DFT results

Within r²SCAN, Ca2Pd2AgAu5 (P4/mbm) is found to have a reflectance at a wavelength of 450 nm of 45 %, a reflectance at a wavelength of 550 nm of 49 %, a reflectance at a wavelength of 633 nm of 56 % and a reflectance at a wavelength of 650 nm of 58 %. RhPt3 (Pm-3m) was studied in r²SCAN, where its reflectance at a wavelength of 450 nm equals 73 %, its reflectance at a wavelength of 550 nm equals 75 %, its reflectance at a wavelength of 633 nm equals 76 % and its reflectance at a wavelength of 650 nm equals 76 %. Ba2MgAgAu (P4/nmm) was studied in r²SCAN, where its reflectance at a wavelength of 450 nm equals 69 %, its reflectance at a wavelength of 550 nm equals 78 %, its reflectance at a wavelength of 633 nm equals 77 % and its reflectance at a wavelength of 650 nm equals 76 %. hcp Ir (P63/mmc) was studied in r²SCAN, where its reflectance at a wavelength of 450 nm equals 70 %, its reflectance at a wavelength of 550 nm equals 66 %, its reflectance at a wavelength of 633 nm equals 64 % and its reflectance at a wavelength of 650 nm equals 65 %. Within r²SCAN, Bi2HgNpO8 (Cmmm) is found to have a reflectance at a wavelength of 450 nm of 25 %, a reflectance at a wavelength of 550 nm of 22 %, a reflectance at a wavelength of 633 nm of 17 % and a reflectance at a wavelength of 650 nm of 19 %. Ti4CrCo3 (P4/mmm) was studied in r²SCAN, where its reflectance at a wavelength of 450 nm equals 56 %, its reflectance at a wavelength of 550 nm equals 51 %, its reflectance at a wavelength of 633 nm equals 49 % and its reflectance at a wavelength of 650 nm equals 49 %. Ti2Pd3Zn (P4mm) was studied in r²SCAN, where its reflectance at a wavelength of 450 nm equals 48 %, its reflectance at a wavelength of 550 nm equals 46 %, its reflectance at a wavelength of 633 nm equals 47 % and its reflectance at a wavelength of 650 nm equals 47 %. Within r²SCAN, ZrHg2In (P4/mmm) is found to have a reflectance at a wavelength of 450 nm of 57 %, a reflectance at a wavelength of 550 nm of 64 %, a reflectance at a wavelength of 633 nm of 63 % and a reflectance at a wavelength of 650 nm of 62 %. Sr2AuZn7 (P-4m2) was studied in r²SCAN, where its reflectance at a wavelength of 450 nm equals 70 %, its reflectance at a wavelength of 550 nm equals 73 %, its reflectance at a wavelength of 633 nm equals 76 % and its reflectance at a wavelength of 650 nm equals 76 %. Within r²SCAN, Ca4Y3S8 (C2/m) is found to have a reflectance at a wavelength of 450 nm of 17 %, a reflectance at a wavelength of 550 nm of 14 %, a reflectance at a wavelength of 633 nm of 11 % and a reflectance at a wavelength of 650 nm of 11 %. GdZnTl (P63/mmc) was studied in r²SCAN, where its reflectance at a wavelength of 450 nm equals 49 %, its reflectance at a wavelength of 550 nm equals 53 %, its reflectance at a wavelength of 633 nm equals 55 % and its reflectance at a wavelength of 650 nm equals 55 %. CaNpP2 (R-3m) was studied in r²SCAN, where its reflectance at a wavelength of 450 nm equals 39 %, its reflectance at a wavelength of 550 nm equals 35 %, its reflectance at a wavelength of 633 nm equals 35 % and its reflectance at a wavelength of 650 nm equals 35 %.